{"formula": "tetragonal Pd3NbHf4", "sg": "P4/mmm, no. 123", "xc": "r2SCAN", "interband contribution to ε_2 at 0.5 eV": 117, "interband contribution to ε_2 at 0.75 eV": 70, "interband contribution to ε_2 at 1 eV": 45, "interband contribution to ε_2 at 1.25 eV": 30, "interband contribution to ε_2 at 1.5 eV": 22, "interband contribution to ε_2 at 2 eV": 11}
{"formula": "SrAg2AlS4", "sg": "I222", "xc": "r2SCAN", "bare Drude plasma energy [eV]": 2.09, "lowest principal unscreened plasma frequency [eV]": 1.89, "lowest plasmon frequency [eV]": 1.10, "optical transparency window width ΔE above the plasmon [eV]": 0.00, "solar absorptance of an opaque sample [%]": 78, "T_vis of a 10 nm film [%]": 81}
{"formula": "triclinic AuSrF5", "sg": "P-1, no. 2", "xc": "HSE06", "theoretical minimum vertical band gap [eV]": 4.421, "Hill-averaged shear modulus G_H [GPa]": 10.52, "aggregate Young's modulus Y (VRH) [GPa]": 26.15, "ν (Hill average)": 0.243, "longitudinal acoustic velocity (polycrystalline average) [km/s]": 2.542, "aggregate shear-wave velocity V_S [km/s]": 1.481}
{"formula": "monoclinic IrY3O7", "sg": "P21/m, no. 11", "xc": "r2SCAN", "average electron effective mass [m_e]": 4.50}
{"formula": "amorphous Hf59Ti24Ta17 oxide", "xc": "r2SCAN+rVV10", "remark": "a learned potential made the glass", "minimum thermal conductivity at 300 K (Cahill-Pohl model) [W/m·K]": 0.94, "high-temperature amorphous limit of thermal conductivity (Cahill–Pohl) [W/m·K]": 1.0, "longitudinal speed of sound [km/s]": 4.88, "S-wave velocity [km/s]": 2.55}
{"formula": "monoclinic Fe8O15H6", "sg": "C2, no. 5", "xc": "HSE06+D3", "maximum magnetic moment on an individual atom [μ_B]": 4.00, "volume magnetization μ_0M [T]": 0.00, "energy of the lowest non-ferromagnetic order relative to the ferromagnetic state [meV per magnetic atom]": -182}
{"formula": "rhombohedral Mo2W3Ta2", "sg": "R-3m, no. 166", "xc": "r2SCAN", "bulk modulus B_0 [GPa]": 274}
{"formula": "RhPt9Sn2", "sg": "P4/mmm", "xc": "r2SCAN", "5p-projected electron count per Sn site in the occupied bands": 2.5, "occupied Sn 5p band centre relative to E_F [eV]": -5.36}
{"formula": "ZrWSn2S8", "sg": "C2/m", "xc": "PET-MAD-S 1.6 (machine-learned potential)", "volume per atom [Å³ per atom]": 23.5}
{"formula": "tetragonal ZnMg3O4", "sg": "P4/mmm, no. 123", "case": "point defect F_{O}, 2g (0, 0, 0.25)", "xc": "r2SCAN with HSE06 band edges", "(+/0) donor level below the conduction band [eV]": 0.03}
{"formula": "Ba2ZnBiSb", "sg": "Cmc21", "case": "electrons", "xc": "r2SCAN with spin–orbit coupling", "remark": "The undoped crystal's own electrons and holes change the coefficient by 10 μV/K or more up to 10¹⁹ per cm³ at 600 K and up to 10¹⁹ at 900 K, and the second set's often at heavier doping and lower temperature too. Those values hang on the gap, and on giving electrons and holes the same relaxation time. r2SCAN usually makes a gap too narrow. HSE06 gives these bands a gap of 0.25 eV", "maximum PF/τ at 300 K with a Seebeck coefficient of at least 100 μV/K in magnitude [×10¹⁰ W/(m K² s)]": 1.1, "maximum PF/τ at 600 K with a Seebeck coefficient of at least 100 μV/K in magnitude [×10¹⁰ W/(m K² s)]": 11}
{"formula": "orthorhombic AlCoCu2Sr2O7", "sg": "Ima2, no. 46", "xc": "r2SCAN+U", "maximum spin moment within an atomic sphere [μ_B]": 2.77, "mean spin splitting ⟨ΔE_s⟩ of the filled bands (topmost 1 eV) [eV]": 0.029, "mean spin splitting ⟨ΔE_s⟩ of the empty bands (lowest 1 eV) [eV]": 0.006, "ΔE (lowest non-altermagnetic order minus lowest altermagnetic order) [meV per magnetic atom]": 1.6}
{"formula": "monoclinic P4S5", "sg": "P21, no. 4", "xc": "HSE06", "theoretical E_g (direct) [eV]": 3.23, "theoretical energy gap including spin-orbit interaction [eV]": 3.16}
{"formula": "tetragonal GaNi6Co", "sg": "P4/mmm, no. 123", "xc": "r2SCAN", "crystallographic density D_x [g/cm3]": 9.19, "formation energy ΔE_cp relative to the most competing phases [meV atom⁻¹]": 11, "cohesive energy E_c [eV per atom]": 4.57, "density of states at the Fermi level [per eV per atom]": 0.69}
{"formula": "orthorhombic Zn2SrO3", "sg": "Immm, no. 71", "case": "point defect Na_{i}", "xc": "a hydrogen-like model (on r2SCAN's band mass)", "remark": "a hydrogen-like estimate", "donor transition level below the conduction band minimum [eV]": 0.01, "ionisation energy of the defect's deepest level with respect to the closer band edge [eV]": 0.01}
{"formula": "hexagonal BN (0001)/rhombohedral MoS2 (0001)", "xc": "r2SCAN+rVV10", "interface separation energy [J m-2]": 0.368, "shortest interatomic distance across the interface [Å]": 3.32, "interface dipole [eV]": -0.207}
{"formula": "orthorhombic Ge2Te2Se (021)", "sg": "Cmc21, no. 36", "xc": "r2SCAN+rVV10", "γ_surf [J m-2]": 0.33}
{"formula": "trigonal Ga5InAc3O14", "sg": "P321, no. 150", "xc": "r2SCAN", "net spin moment [μ_B/atom]": 0.04}
{"formula": "rhombohedral ThAg6Br12", "sg": "R-3, no. 148", "xc": "r2SCAN+rVV10", "4d-projected electron count per Ag site in the occupied bands": 9.8, "occupied Ag 4d band centre relative to E_F [eV]": -2.96, "6d-projected electron count per Th site in the occupied bands": 2.1, "5f-projected electron count per Th site in the occupied bands": 0.6, "occupied Th 5f band centre relative to E_F [eV]": -2.00, "4p-projected electron count per Br site in the occupied bands": 5.4}
{"formula": "tetragonal inverse spinel Zn2GeO4", "xc": "r2SCAN", "convex hull distance ΔE_hull [meV atom⁻¹]": 0.0, "cohesive energy E_c [eV per atom]": 4.35, "crystallographic density D_x [g/cm3]": 6.11, "expt.": "Zn2GeO4 (R-3): density = 4.823 g/cm³"}
{"formula": "tetragonal GaCoTeO6", "sg": "P42nm, no. 102", "case": "300 K", "xc": "r2SCAN+U", "lattice contribution to the thermal conductivity [W/m·K]": 30, "isotope-pure lattice thermal conductivity (LTC) [W/m·K]": 31, "lattice thermal conductivity including grain-boundary scattering (100 nm grains) [W/m·K]": 15, "lattice thermal diffusivity [mm²/s]": 10, "volumetric heat capacity at constant volume [MJ/(m³ K)]": 2.89, "anharmonic phonon line width in % of frequency (heat-capacity-weighted average)": 0.69}
{"formula": "orthorhombic Ti2SSe3", "sg": "Pmm2, no. 25", "xc": "rVV10", "volume per atom [Å³ per atom]": 22.1}
{"formula": "trigonal Mg2STe", "sg": "P3m1, no. 156", "case": "pressurized to 4 GPa", "xc": "PBEsol", "lowest q = 0 optical phonon frequency ν_opt (minus sign if imaginary) [1/cm]": 52.35}
{"formula": "tetragonal AlRu2Ge", "sg": "P4/mmm, no. 123", "xc": "r2SCAN", "reflectivity (450 nm) [%]": 47, "reflectivity (550 nm) [%]": 37, "reflectivity (633 nm) [%]": 31, "reflectivity (650 nm) [%]": 29}